Within DFT-r2SCAN, monoclinic Hf2Fe7 (C2/m, monoclinic) is found to have a Fe–Fe nearest-neighbor distance of 2.41 Å and a closest Hf–Fe contact distance of 2.83 Å. Within DFT-r2SCAN, monoclinic Li3MnSc2S6 (C2/m, monoclinic) is found to have a closest Mn–S contact distance of 2.38 Å, a closest Sc–S contact distance of 2.55 Å and a closest Li–S contact distance of 2.59 Å.